1. tetragonal Sn2Co in I4/mcm, No. 140: PBEsol volume of the conventional unit cell (Z = 4) 212.8 Å³, volume per atom 17.73 Å³
2. monoclinic Mg3GeO4 in Cm, No. 8: rev-vdW-DF2 volume of the conventional unit cell 173.8 Å³, number of formula units Z 2, volume per atom 10.86 Å³
3. orthorhombic SnPr2O2S3 in Pnma, No. 62: HSE06 volume of the conventional unit cell (32 atoms) 650.6 Å³
4. tetragonal AgAu4Ta in P4/mmm, No. 123: GAM volume of the conventional unit cell 110.7 Å³, number of formula units Z 1, volume per atom 18.45 Å³
5. orthorhombic TmSI in Pmmn, No. 59: PBE volume of the conventional unit cell (Z = 2) 225.4 Å³, volume per atom 37.57 Å³
6. monoclinic HfBaAs2 in C2/m, No. 12: HISS volume of the conventional unit cell (Z = 2) 212.3 Å³
7. rhombohedral Ti3WZr2 in R-3m, No. 166: PET-OMat-S (machine-learned potential) volume of the conventional unit cell (hexagonal axes) 340.1 Å³, number of atoms in the cell 18, volume per atom 18.90 Å³
8. Na4OI2 in I4/mmm: r2SCAN volume of the conventional unit cell (Z = 2) 343.3 Å³
9. triclinic Na6Si2O7 in P1, No. 1: r2SCAN volume of the conventional unit cell 191.0 Å³, number of atoms in the cell 15
10. hexagonal CuK5As2 in P6_3/mmc, No. 194: r2SCAN+rVV10 volume of the conventional unit cell 521.3 Å³, number of atoms in the cell 16, volume per atom 32.58 Å³
11. monoclinic SnGe3 in Cm, No. 8: HSE06 volume of the conventional unit cell 412.2 Å³, number of formula units Z 4
12. rock-salt SnTe in Fm-3m, No. 225: r2SCAN+rVV10 volume of the conventional unit cell (8 atoms) 253.4 Å³
13. cubic Au4PdY in F-43m, No. 216: PBEsol volume of the conventional unit cell 445.9 Å³, number of formula units Z 4
14. InAl2PAs2 in I-4m2: PET-OMAD-S (machine-learned potential) volume of the conventional unit cell (12 atoms) 283.5 Å³, volume per atom 23.62 Å³
15. kagome FeGe: LDA volume of the conventional unit cell (6 atoms) 80.84 Å³, volume per atom 13.47 Å³
16. monoclinic ScB3N4 in Cm, No. 8: r2SCAN volume of the conventional unit cell 137.1 Å³, number of formula units Z 2, volume per atom 8.569 Å³
17. ScNi2 in Fd-3m: r2SCAN volume of the conventional unit cell 321.1 Å³, number of atoms in the cell 24
18. monoclinic PdZrS4 in P2/m, No. 10: vdW-DF volume of the conventional unit cell 135.8 Å³, number of formula units Z 1
19. Mg4BeSi10O25 in P2/c: r2SCAN volume of the conventional unit cell (80 atoms) 1118 Å³
20. SrAuGe in P-6m2: optB86b-vdW+U volume of the conventional unit cell 74.05 Å³, number of atoms in the cell 3
21. Li2ZrGeN2O2 in Pmm2: r2SCAN volume of the conventional unit cell 80.50 Å³, number of atoms in the cell 8
22. trigonal Pt2ZrVS8 in P3m1, No. 156: r2SCAN+D3(BJ) volume of the conventional unit cell 231.4 Å³, number of atoms in the cell 12
23. orthorhombic CrBaSiO4 in Pmn2_1, No. 31: r2SCAN+U volume of the conventional unit cell 214.3 Å³, number of formula units Z 2
24. tetragonal Hf3SrBa2O9 in P4/mmm, No. 123: CHGNet 0.3.0 (machine-learned potential) volume of the conventional unit cell 219.9 Å³, number of formula units Z 1
25. pyrite-type NiP2: r2SCAN+rVV10 volume of the conventional unit cell (Z = 4) 159.8 Å³
26. tetragonal Si2C3 in I-4m2, No. 119: PBEsol volume of the conventional unit cell (Z = 4) 188.1 Å³, volume per atom 9.403 Å³
27. orthorhombic Bi2Se3 in Pnma, No. 62: LDA volume of the conventional unit cell 543.5 Å³, number of atoms in the cell 20
28. Cs2SnBrClI4 in I4mm: PBE volume of the conventional unit cell (18 atoms) 815.2 Å³, volume per atom 45.29 Å³
29. orthorhombic PbTl2O2 in Pnma, No. 62: r2SCAN+rVV10 volume of the conventional unit cell 442.4 Å³, number of atoms in the cell 20
30. tetragonal InIrTi2 in I4/mmm, No. 139: r2SCAN volume of the conventional unit cell (16 atoms) 281.4 Å³
31. monoclinic NpO2H2Cl in P2_1/m, No. 11: r2SCAN+U volume of the conventional unit cell (12 atoms) 155.2 Å³
32. wurtzite CuI in P63mc: PBE volume of the conventional unit cell 112.5 Å³, number of formula units Z 2